RbMnCrSe₃ in P2₁/m, no. 11 | r2SCAN+rVV10 shifted to the HSE06 gap | calculated absorption onset energy minus bandgap: 0.28 eV | optical absorption edge at 10 μm⁻¹ (direct transitions only): 2.53 eV | coefficient of direct absorption for 589 nm light: 0.33 per μm | limiting efficiency of a 0.5-micrometre-thick solar cell based on the direct absorption spectrum: 16.9 %
Fr₂EuP₂O₇ in C2/c, no. 15 | r2SCAN shifted to the HSE06 gap | calculated absorption onset energy minus bandgap: 1.10 eV | optical absorption edge at 10 μm⁻¹ (direct transitions only): 4.46 eV | coefficient of direct absorption for 589 nm light: 0.00 per μm | limiting efficiency of a 0.5-micrometre-thick solar cell based on the direct absorption spectrum: 1.7 %
Li₃CrO₄ in P2₁2₁2₁, no. 19 | r2SCAN+U shifted to the HSE06 gap | calculated absorption onset energy minus bandgap: 0.02 eV | optical absorption edge at 10 μm⁻¹ (direct transitions only): 2.51 eV | coefficient of direct absorption for 589 nm light: 0.00 per μm | limiting efficiency of a 0.5-micrometre-thick solar cell based on the direct absorption spectrum: 8.4 %
AuHfF₆ in I4/mmm, no. 139 | r2SCAN shifted to the HSE06 gap | calculated absorption onset energy minus bandgap: 0.29 eV | optical absorption edge at 10 μm⁻¹ (direct transitions only): 2.67 eV | coefficient of direct absorption for 589 nm light: 0.00 per μm | limiting efficiency of a 0.5-micrometre-thick solar cell based on the direct absorption spectrum: 7.8 %
CsRhS₂ in R3̄m, no. 166 | r2SCAN shifted to the HSE06 gap | calculated absorption onset energy minus bandgap: 0.20 eV | optical absorption edge at 10 μm⁻¹ (direct transitions only): 2.58 eV | coefficient of direct absorption for 589 nm light: 0.00 per μm | limiting efficiency of a 0.5-micrometre-thick solar cell based on the direct absorption spectrum: 14.3 %
Cs₂NpBr₈ in C2/m, no. 12 | r2SCAN+rVV10 shifted to the HSE06 gap | calculated absorption onset energy minus bandgap: 0.11 eV | optical absorption edge at 10 μm⁻¹ (direct transitions only): 3.42 eV | coefficient of direct absorption for 589 nm light: 0.00 per μm | limiting efficiency of a 0.5-micrometre-thick solar cell based on the direct absorption spectrum: 5.9 %
ZnFeCrO₄ in Imma, no. 74 | r2SCAN+U shifted to the HSE06 gap | calculated absorption onset energy minus bandgap: 0.42 eV | optical absorption edge at 10 μm⁻¹ (direct transitions only): 3.63 eV | coefficient of direct absorption for 589 nm light: 0.00 per μm | limiting efficiency of a 0.5-micrometre-thick solar cell based on the direct absorption spectrum: 5.0 %
Mg30NiAlO32 in P4/mmm | r2SCAN+U shifted to the HSE06 gap | calculated absorption onset energy minus bandgap: 3.07 eV | optical absorption edge at 10 μm⁻¹ (direct transitions only): 6.78 eV | coefficient of direct absorption for 589 nm light: 0.00 per μm | limiting efficiency of a 0.5-micrometre-thick solar cell based on the direct absorption spectrum: 0.4 %
Tl₄TeSe in P2₁/m, no. 11 | r2SCAN+rVV10 shifted to the HSE06 gap | calculated absorption onset energy minus bandgap: 0.50 eV | optical absorption edge at 10 μm⁻¹ (direct transitions only): 1.50 eV | coefficient of direct absorption for 589 nm light: 42 per μm | limiting efficiency of a 0.5-micrometre-thick solar cell based on the direct absorption spectrum: 14.8 %
MgCo₄O₈ in C2/m, no. 12 | r2SCAN+U shifted to the HSE06 gap | calculated absorption onset energy minus bandgap: 0.12 eV | optical absorption edge at 10 μm⁻¹ (direct transitions only): 3.01 eV | coefficient of direct absorption for 589 nm light: 0.00 per μm | limiting efficiency of a 0.5-micrometre-thick solar cell based on the direct absorption spectrum: 12.2 %
CsCdScSe3 in P21/m | r2SCAN+rVV10 shifted to the HSE06 gap | calculated absorption onset energy minus bandgap: 0.25 eV | optical absorption edge at 10 μm⁻¹ (direct transitions only): 3.17 eV | coefficient of direct absorption for 589 nm light: 0.00 per μm | limiting efficiency of a 0.5-micrometre-thick solar cell based on the direct absorption spectrum: 5.3 %
CoReO₄ in Cmmm, no. 65 | r2SCAN+U shifted to the HSE06 gap | calculated absorption onset energy minus bandgap: 0.29 eV | optical absorption edge at 10 μm⁻¹ (direct transitions only): 2.63 eV | coefficient of direct absorption for 589 nm light: 0.00 per μm | limiting efficiency of a 0.5-micrometre-thick solar cell based on the direct absorption spectrum: 14.3 %